Calculated properties

YZr2Zn6 (P6/mmm); r²SCAN; hyperbolic bandwidth 0.00 eV; average interband ε₂ between 800 and 2500 nm 28
SnVO2 (R-3m), (0001) surface, ending in half a plane of Sn over O; r²SCAN; direction-averaged surface stress (tensile positive) 1.7 N/m